Simulation summary

At the a learned potential, harmonic, on a structure that the potential relaxed and DFT didn't level, NdNiPt2Si in P4mm shows a lowest optical phonon at Γ (negative if imaginary) by a learned potential of 103 cm⁻¹, a highest phonon at Γ without the LO shift by a learned potential of 449 cm⁻¹, a lowest phonon among the waves that double the cell (negative if imaginary) by a learned potential of 61 cm⁻¹, a most imaginary phonon (negative, or 0 if there is none) by a learned potential of 0 cm⁻¹, a top of the phonon spectrum by a learned potential of 449 cm⁻¹ and a mean phonon frequency by a learned potential of 178 cm⁻¹.

At the PET-MAD, harmonic, on a structure that the potential relaxed and DFT didn't level, Sr2WO4S in P-1 shows a lowest optical phonon at Γ (negative if imaginary) by a learned potential of 20 cm⁻¹, a highest phonon at Γ without the LO shift by a learned potential of 926 cm⁻¹, a lowest phonon among the waves that double the cell (negative if imaginary) by a learned potential of 10 cm⁻¹, a most imaginary phonon (negative, or 0 if there is none) by a learned potential of 0 cm⁻¹, a top of the phonon spectrum by a learned potential of 932 cm⁻¹ and a mean phonon frequency by a learned potential of 298 cm⁻¹.

At the PET-MAD, harmonic, on a structure that the potential relaxed and DFT didn't level, BaY2SnSe6 in C2/m shows a lowest optical phonon at Γ (negative if imaginary) by a learned potential of 37 cm⁻¹, a highest phonon at Γ without the LO shift by a learned potential of 248 cm⁻¹, a lowest phonon among the waves that double the cell (negative if imaginary) by a learned potential of 23 cm⁻¹, a most imaginary phonon (negative, or 0 if there is none) by a learned potential of 0 cm⁻¹, a top of the phonon spectrum by a learned potential of 250 cm⁻¹ and a mean phonon frequency by a learned potential of 127 cm⁻¹.

According to PET-MAD, harmonic, on a structure that the potential relaxed and DFT didn't, Sr2SbF in Cmcm has a lowest optical phonon at Γ (negative if imaginary) by a learned potential of 53 cm⁻¹, a highest phonon at Γ without the LO shift by a learned potential of 288 cm⁻¹, a lowest phonon among the waves that double the cell (negative if imaginary) by a learned potential of 34 cm⁻¹, a most imaginary phonon (negative, or 0 if there is none) by a learned potential of 0 cm⁻¹, a top of the phonon spectrum by a learned potential of 314 cm⁻¹ and a mean phonon frequency by a learned potential of 139 cm⁻¹.